Q: What does r2SCAN give for TiRhAg2 (No. 139)?
A: The D(E) averaged from about 0.2 eV below to about 0.2 eV above EF is 0.418 states/eV per atom and the mean carrier speed at the Fermi energy is 4.057 10⁵ m/s.

Q: What does r2SCAN+rVV10 give for PtNiCu3Al5 (No. 99)?
A: The D(E) averaged from about 0.2 eV below to about 0.2 eV above EF is 0.217 states/eV per atom.

Task: estimate the SCAN result for TaReMoP3 (No. 8).
Answer: D(E) averaged from about 0.2 eV below to about 0.2 eV above EF 0.392 states/eV per atom

Task: estimate the AM05 result for Ti2Te (No. 194) (on the lattice of Pt2Te).
Answer: D(E) averaged from about 0.2 eV below to about 0.2 eV above EF 1.444 states/eV per atom, DOS spin polarization near EF -2.32 % and maximum local spin moment 0.462 μ_B

Q: What does PBEsol give for AlTe (aluminum monotelluride) (No. 225) (-0.75% uniaxial strain along [001])?
A: The D(E) averaged from about 0.2 eV below to about 0.2 eV above EF is 0.435 states/eV per atom, the mean carrier speed at the Fermi energy is 10.01 10⁵ m/s, the ΔE vs. the undeformed cell is 0.425 meV/atom and the uniaxial normal stress (compression negative) is -0.783 GPa.

Q: What does HISS+SOC give for MgIr3 (Imm2) (at 3 GPa)?
A: The D(E) averaged from about 0.2 eV below to about 0.2 eV above EF is 0.358 states/eV per atom and the mean carrier speed at the Fermi energy is 6.545 10⁵ m/s.

Task: estimate the PBEsol result for SrAu4P2 (No. 166).
Answer: D(E) averaged from about 0.2 eV below to about 0.2 eV above EF 0.223 states/eV per atom, Voigt–Reuss–Hill shear modulus 16.32 GPa, Hill-averaged Young's modulus 46.15 GPa, C11 140.2 GPa, C12 109.2 GPa and C13 56.90 GPa

Task: estimate the r2SCAN result for GaB3N3As (P3m1).
Answer: D(E) averaged from about 0.2 eV below to about 0.2 eV above EF 0.064 states/eV per atom, Voigt–Reuss–Hill shear modulus 106.4 GPa, Hill-averaged Young's modulus 274.6 GPa, C11 331.6 GPa, C12 184.4 GPa and C13 86.72 GPa

Task: estimate the PBEsol result for a (110) slab of Ti3MoCu2 (No. 123) (8.9 Å film).
Answer: D(E) averaged from about 0.2 eV below to about 0.2 eV above EF 1.174 states/eV per atom

Task: estimate the optB88-vdW result for CrIr4 (No. 87).
Answer: D(E) averaged from about 0.2 eV below to about 0.2 eV above EF 0.933 states/eV per atom

Task: estimate the WC result for L12 TaRh3.
Answer: D(E) averaged from about 0.2 eV below to about 0.2 eV above EF 0.529 states/eV per atom and mean carrier speed at the Fermi energy 5.307 10⁵ m/s

Q: What does r2SCAN give for TaAg8 (No. 139) (at 4 GPa)?
A: The D(E) averaged from about 0.2 eV below to about 0.2 eV above EF is 0.374 states/eV per atom.

Task: estimate the PBEsol result for NbMo3 (No. 123).
Answer: D(E) averaged from about 0.2 eV below to about 0.2 eV above EF 0.500 states/eV per atom, mean carrier speed at the Fermi energy 7.302 10⁵ m/s, Voigt–Reuss–Hill shear modulus 112.5 GPa, Hill-averaged Young's modulus 294.4 GPa, C11 399.6 GPa and C12 218.1 GPa

Task: estimate the optB88-vdW result for the (100) surface of ZrIrP (Pnma) (16.2 Å film).
Answer: D(E) averaged from about 0.2 eV below to about 0.2 eV above EF 0.341 states/eV per atom

Task: estimate the r2SCAN result for Co2CuAl3 (No. 123) (+0.75% biaxial strain in the (100) plane).
Answer: D(E) averaged from about 0.2 eV below to about 0.2 eV above EF 0.377 states/eV per atom, ΔE vs. the undeformed cell 1.222 meV/atom and mean biaxial stress (tension positive) 2.167 GPa

Q: What does r2SCAN+SOC give for SrCd2PtPb (I4mm) (on the lattice of SrMg2PtPb)?
A: The D(E) averaged from about 0.2 eV below to about 0.2 eV above EF is 0.504 states/eV per atom.